| Crystal | Space group | Case | Functional | Work function [eV] |
|---|---|---|---|---|
| VCoRuSi | P4/nmm | (312) surface | r²SCAN | 4.4 |